[r2SCAN+D3(BJ)] Pt3NiS8 in R-3m: volume of the unit cell (hexagonal axes, Z = 3) = 686.3 Å³
[DFT-PBEsol] LuLaO3 in P3m1, no. 156: volume of the unit cell = 70.51 Å³, number of formula units Z = 1
[vdW-DF3-opt1] AlGa4YAs6 in P3m1, no. 156: volume of the unit cell = 293.5 Å³, number of formula units Z = 1
[r2SCAN+rVV10] AlPO4 in P-1, no. 2: unit cell volume = 166.6 Å³, number of formula units Z = 2